Calculated properties

ZnRh3La2Ge4 [No. 115] by r2SCAN → Drude plasma frequency 3.93 eV, root-mean-square Fermi velocity 4.53 ×10⁵ m/s, ρ0λ product 15.4 ×10⁻¹⁶ Ω m², lowest Drude plasma frequency 2.26 eV, largest principal plasma frequency 4.55 eV, ρ0λ along the best axis 12.1 ×10⁻¹⁶ Ω m²
Ag2LaBaSb2 [No. 164] by r2SCAN+rVV10 → Drude plasma frequency 2.39 eV, root-mean-square Fermi velocity 3.58 ×10⁵ m/s, ρ0λ product 33.2 ×10⁻¹⁶ Ω m², lowest Drude plasma frequency 0.86 eV, largest principal plasma frequency 2.87 eV, ρ0λ along the best axis 23.6 ×10⁻¹⁶ Ω m²
LiAg5Cl8 [I-4] by r2SCAN → Drude plasma frequency 1.76 eV, root-mean-square Fermi velocity 2.02 ×10⁵ m/s, ρ0λ product 34.8 ×10⁻¹⁶ Ω m², lowest Drude plasma frequency 1.13 eV, largest principal plasma frequency 2.00 eV, ρ0λ along the best axis 27.0 ×10⁻¹⁶ Ω m²
Al5V4 [No. 139] by r2SCAN → Drude plasma frequency 2.77 eV, root-mean-square Fermi velocity 3.15 ×10⁵ m/s, ρ0λ product 21.8 ×10⁻¹⁶ Ω m², lowest Drude plasma frequency 2.36 eV, largest principal plasma frequency 3.44 eV, ρ0λ along the best axis 14.3 ×10⁻¹⁶ Ω m²
CrCuKSe3 [No. 11] by r2SCAN → Drude plasma frequency 1.87 eV, root-mean-square Fermi velocity 3.43 ×10⁵ m/s, ρ0λ product 50.0 ×10⁻¹⁶ Ω m², lowest Drude plasma frequency 0.19 eV, largest principal plasma frequency 2.82 eV, ρ0λ along the best axis 21.3 ×10⁻¹⁶ Ω m²
Ba2Pt4In3Ge [P-4m2] by r2SCAN → Drude plasma frequency 3.83 eV, root-mean-square Fermi velocity 5.28 ×10⁵ m/s, ρ0λ product 19.1 ×10⁻¹⁶ Ω m², lowest Drude plasma frequency 2.32 eV, largest principal plasma frequency 4.39 eV, ρ0λ along the best axis 14.8 ×10⁻¹⁶ Ω m²
AuAgBaSb2 [No. 129] by r2SCAN+rVV10 → Drude plasma frequency 4.03 eV, root-mean-square Fermi velocity 6.88 ×10⁵ m/s, ρ0λ product 22.6 ×10⁻¹⁶ Ω m², lowest Drude plasma frequency 2.44 eV, largest principal plasma frequency 4.62 eV, ρ0λ along the best axis 17.3 ×10⁻¹⁶ Ω m²
PtPd8Sb2 [No. 71] by r2SCAN → Drude plasma frequency 4.13 eV, root-mean-square Fermi velocity 4.55 ×10⁵ m/s, ρ0λ product 14.8 ×10⁻¹⁶ Ω m², lowest Drude plasma frequency 3.71 eV, largest principal plasma frequency 4.52 eV, ρ0λ along the best axis 12.2 ×10⁻¹⁶ Ω m²
AlTcTh [No. 62] by r2SCAN → Drude plasma frequency 2.28 eV, root-mean-square Fermi velocity 3.12 ×10⁵ m/s, ρ0λ product 31.2 ×10⁻¹⁶ Ω m², lowest Drude plasma frequency 1.86 eV, largest principal plasma frequency 2.61 eV, ρ0λ along the best axis 24.4 ×10⁻¹⁶ Ω m²
AgVLa2N [No. 123] by r2SCAN → Drude plasma frequency 3.70 eV, root-mean-square Fermi velocity 4.98 ×10⁵ m/s, ρ0λ product 18.5 ×10⁻¹⁶ Ω m², lowest Drude plasma frequency 3.67 eV, largest principal plasma frequency 3.77 eV, ρ0λ along the best axis 18.3 ×10⁻¹⁶ Ω m²
CoThBN [No. 129] by r2SCAN → Drude plasma frequency 4.59 eV, root-mean-square Fermi velocity 5.33 ×10⁵ m/s, ρ0λ product 12.8 ×10⁻¹⁶ Ω m², lowest Drude plasma frequency 4.14 eV, largest principal plasma frequency 5.37 eV, ρ0λ along the best axis 9.46 ×10⁻¹⁶ Ω m²
CrVTi [No. 63] by r2SCAN → Drude plasma frequency 3.54 eV, root-mean-square Fermi velocity 2.51 ×10⁵ m/s, ρ0λ product 10.7 ×10⁻¹⁶ Ω m², lowest Drude plasma frequency 2.40 eV, largest principal plasma frequency 4.39 eV, ρ0λ along the best axis 6.64 ×10⁻¹⁶ Ω m²
Al3MgLa5 [No. 193] by r2SCAN → Drude plasma frequency 2.21 eV, root-mean-square Fermi velocity 2.26 ×10⁵ m/s, ρ0λ product 25.2 ×10⁻¹⁶ Ω m², lowest Drude plasma frequency 2.04 eV, largest principal plasma frequency 2.50 eV, ρ0λ along the best axis 20.0 ×10⁻¹⁶ Ω m²
LaSrSi2 [No. 63] by r2SCAN → Drude plasma frequency 2.08 eV, root-mean-square Fermi velocity 4.19 ×10⁵ m/s, ρ0λ product 49.4 ×10⁻¹⁶ Ω m², lowest Drude plasma frequency 1.83 eV, largest principal plasma frequency 2.48 eV, ρ0λ along the best axis 37.3 ×10⁻¹⁶ Ω m²
Cu6EuP2 [No. 123] by r2SCAN → Drude plasma frequency 4.52 eV, root-mean-square Fermi velocity 5.56 ×10⁵ m/s, ρ0λ product 15.2 ×10⁻¹⁶ Ω m², lowest Drude plasma frequency 4.51 eV, largest principal plasma frequency 4.53 eV, ρ0λ along the best axis 14.5 ×10⁻¹⁶ Ω m²
Zn2Ti8C3N3 [No. 164] by r2SCAN → Drude plasma frequency 3.01 eV, root-mean-square Fermi velocity 3.36 ×10⁵ m/s, ρ0λ product 19.0 ×10⁻¹⁶ Ω m², lowest Drude plasma frequency 1.44 eV, largest principal plasma frequency 3.55 eV, ρ0λ along the best axis 13.9 ×10⁻¹⁶ Ω m²
SrPdPtAl2 [P4/nmm] by r2SCAN → Drude plasma frequency 4.83 eV, root-mean-square Fermi velocity 6.24 ×10⁵ m/s, ρ0λ product 13.8 ×10⁻¹⁶ Ω m², lowest Drude plasma frequency 3.47 eV, largest principal plasma frequency 5.38 eV, ρ0λ along the best axis 10.8 ×10⁻¹⁶ Ω m²
Ga2Ag7Ba2 [No. 12] by r2SCAN → Drude plasma frequency 3.62 eV, root-mean-square Fermi velocity 5.49 ×10⁵ m/s, ρ0λ product 21.7 ×10⁻¹⁶ Ω m², lowest Drude plasma frequency 3.07 eV, largest principal plasma frequency 4.10 eV, ρ0λ along the best axis 17.0 ×10⁻¹⁶ Ω m²
V3Co3Pt2 [Pmmm] by r2SCAN → Drude plasma frequency 3.98 eV, root-mean-square Fermi velocity 3.19 ×10⁵ m/s, ρ0λ product 10.9 ×10⁻¹⁶ Ω m², lowest Drude plasma frequency 3.59 eV, largest principal plasma frequency 4.37 eV, ρ0λ along the best axis 10.2 ×10⁻¹⁶ Ω m²
YMnTe3 [P21/m] by r2SCAN+rVV10 → Drude plasma frequency 1.69 eV, root-mean-square Fermi velocity 2.94 ×10⁵ m/s, ρ0λ product 56.6 ×10⁻¹⁶ Ω m², lowest Drude plasma frequency 1.36 eV, largest principal plasma frequency 1.90 eV, ρ0λ along the best axis 46.1 ×10⁻¹⁶ Ω m²
Ba2CaRuO6 [Fm-3m] by r2SCAN → Drude plasma frequency 1.31 eV, root-mean-square Fermi velocity 1.24 ×10⁵ m/s, ρ0λ product 37.7 ×10⁻¹⁶ Ω m², transport spin polarization 100 %
AgF (silver monofluoride) [No. 59] by r2SCAN → Drude plasma frequency 0.76 eV, root-mean-square Fermi velocity 2.03 ×10⁵ m/s, ρ0λ product 221 ×10⁻¹⁶ Ω m², lowest Drude plasma frequency 0.61 eV, largest principal plasma frequency 0.87 eV, ρ0λ along the best axis 151 ×10⁻¹⁶ Ω m²
SnLa2Si2 [No. 65] by r2SCAN → Drude plasma frequency 3.85 eV, root-mean-square Fermi velocity 5.15 ×10⁵ m/s, ρ0λ product 18.4 ×10⁻¹⁶ Ω m², lowest Drude plasma frequency 3.37 eV, largest principal plasma frequency 4.52 eV, ρ0λ along the best axis 13.9 ×10⁻¹⁶ Ω m²
MnAg2Cs3Cl8 [No. 164] by r2SCAN+U+rVV10 → Drude plasma frequency 0.77 eV, root-mean-square Fermi velocity 2.13 ×10⁵ m/s, ρ0λ product 187 ×10⁻¹⁶ Ω m², lowest Drude plasma frequency 0.09 eV, largest principal plasma frequency 0.94 eV, ρ0λ along the best axis 125 ×10⁻¹⁶ Ω m²